Computed values

| formula | space group | theory | result |
|---|---|---|---|
| Ga$_5$AlSb$_6$ | P3m1, no. 156 | r²SCAN | conventional cell volume (Z = 1) 347.5 Å³ |
| FePt$_8$ | I4/mmm, no. 139 | r²SCAN | conventional cell volume (Z = 2) 270.8 Å³; volume per atom 15.05 Å³ |